Computed values

Pt5As in C2/m; r2SCAN; nearest neighbours (Pt–As) 2.47 Å